Calculated properties

We ran HISS on 15R-ZnS [No. 160] and found that its unit cell volume (hexagonal axes) is 587.5 Å³ and its number of formula units Z is 15.
When KGaC [P63/mmc] is calculated with SevenNet-l3i5 (machine-learned potential), the unit cell volume (6 atoms) is 108.7 Å³.
When W3Mo [Pm-3m] is calculated with DFT (PBEsol), the unit cell volume is 63.46 Å³, the number of formula units Z is 1 and the volume per atom is 15.87 Å³.
When Al2Ga2HgMgS6Se2 [No. 1] is calculated with DFT (r2SCAN), the unit cell volume is 325.8 Å³ and the number of formula units Z is 1.
We ran DFT (r2SCAN) on MnCoGa2 [P42/mnm] and found that its unit cell volume is 241.0 Å³ and its number of atoms in the cell is 16.
We ran BEEF-vdW on Os2LaSi2 [No. 139] and found that its unit cell volume (10 atoms) is 180.4 Å³.
We ran r2SCAN+U on FeH6P3O12 [No. 167] and found that its unit cell volume (hexagonal axes, 132 atoms) is 1617 Å³.
We ran DFT (PBEsol) on Al5Mn3 [No. 65] and found that its unit cell volume (Z = 2) is 214.7 Å³ and its volume per atom is 13.42 Å³.